First-principles data

Task: estimate the r2SCAN+rVV10 result for Ag₇KBr₁₂ (Im3̄, No. 204).
Answer: total magnetic moment per formula unit 1.09 μB

Q: What does DFT-LDA give for Zn₂RhMn (P4/mmm, No. 123) (remark: another spin order may be lower)?
A: The magnetic moment is 3.84 μB per formula unit.

Q: What does r2SCAN+U give for SnMn₂LiO₆ (P1, No. 1)?
A: The magnetic moment is 7.0 μB per formula unit.

Q: What does r2SCAN+U+rVV10 give for NiKO₂ (C2/m, No. 12)?
A: The magnetic moment per formula unit is 0.00 μB.

Task: estimate the LAK result for PbCuCs₂F₆ (Fm3̄m, No. 225) (remark: other calculations of this phase find no net moment).
Answer: total magnetic moment 1.0 μB per formula unit

Q: What does HSE give for K2MoO4 (Fd-3m)?
A: The total magnetic moment is 0.00 μB/formula unit.

Q: What does r2SCAN+U give for PuAgNaCl₅ (C2/c, No. 15)?
A: The net moment per formula unit is 5.00 μB.

Q: What does r2SCAN+rVV10 give for Th₂LaAs₃Te (P2₁2₁2₁, No. 19)?
A: The total magnetic moment per formula unit is 0.00 μB.